First-principles data

We ran LDA on HfIn4Ta (P4/mmm, tetragonal) (remark: doubtful: it includes the strain energy of another functional's geometry) and found that its alloy formation enthalpy from the P4/mmm parent compounds HfIn2 and TaIn2 is -7.644 meV per atom.